Formula; Space group; Functional; Result
Ag2ScLuSi2; P-6m2; DFT-r2SCAN; unit cell volume (Z = 1) 111.6 Å³
NiZrH; Cmcm; DFT-r2SCAN; "unit cell volume 137.4 Å³; number of atoms in the cell 12; volume per atom 11.45 Å³"
Pd3RuP5; P1; r2SCAN+rVV10; "unit cell volume (9 atoms) 150.0 Å³; volume per atom 16.67 Å³"
ordered MoS1.75Te0.25; R3m; r2SCAN+SOC; unit cell volume (hexagonal axes, 36 atoms) 696.3 Å³
Ni2BaGe2; I4/mmm; DFT-r2SCAN; unit cell volume (Z = 2) 203.0 Å³
ordered BaPdSe0.5S1.5; C2; DFT-PBEsol; "unit cell volume (32 atoms) 812.5 Å³; volume per atom 25.39 Å³"
rutile niobium dioxide; -; DFT-r2SCAN; unit cell volume (6 atoms) 70.62 Å³
Li2MgSnSe4; Pc; r2SCAN+rVV10; unit cell volume (Z = 2) 407.7 Å³
W4BO; I-4m2; DFT-PBE; unit cell volume (Z = 2) 152.5 Å³
Nowotny–Juza MgLiAs; -; DFT-PBEsol; unit cell volume (Z = 4) 233.2 Å³
cesium metavanadate (CsVO3); Pbcm; r2SCAN+rVV10; unit cell volume (20 atoms) 372.8 Å³
Tl3RuF6; Fm-3m; SevenNet-l3i5 (machine-learned potential); "unit cell volume 814.1 Å³; number of formula units Z 4"
Ge3Si6C; R3m; DFT-r2SCAN; "unit cell volume (hexagonal axes) 566.2 Å³; number of formula units Z 3"
Hf2VRh9; P-3m1; SevenNet-0 (machine-learned potential); unit cell volume (12 atoms) 178.9 Å³
Cu5Ti; F-43m; DFT-PBEsol; unit cell volume (Z = 4) 296.1 Å³
MnBi2FeO6; R-3; MACE-MPA-0 (machine-learned potential); "unit cell volume (hexagonal axes) 377.3 Å³; number of formula units Z 3"
SnCu2Se2Te; Imm2; DFT-r2SCAN; "unit cell volume 299.5 Å³; number of atoms in the cell 12; volume per atom 24.96 Å³"
VNbTa2O10; Pm; PET-MAD-S 1.6 (machine-learned potential); unit cell volume (Z = 1) 242.0 Å³
Co2NiIn2; R3m; DFT-PBEsol; "unit cell volume (hexagonal axes) 213.0 Å³; number of formula units Z 3; volume per atom 14.20 Å³"
Cr4AgCdSe8; F-43m; DFT-PBEsol; "unit cell volume 1188 Å³; number of atoms in the cell 56"
LuTaS4; C2/c; DFT-r2SCAN; unit cell volume (Z = 4) 504.1 Å³
Li5Rb3GeO6; Cccm; DFT-r2SCAN; "unit cell volume (Z = 4) 815.4 Å³; volume per atom 13.59 Å³"
Ir2Ru2BaCsAs4; P-4m2; DFT-r2SCAN; unit cell volume (10 atoms) 230.0 Å³
Al6CoRu5; P4/mmm; DFT-r2SCAN; "unit cell volume (12 atoms) 155.7 Å³; volume per atom 12.98 Å³"